Calculated properties

Fe0.5Nb0.5B [Cmcm], random alloy by DFT-r2SCAN => formation energy from the elements -0.41 eV atom⁻¹
Sc2CoAs [Amm2] by mBEEF (remark: doubtful: it includes the strain energy of another functional's geometry) => formation energy from the elements -0.83 eV atom⁻¹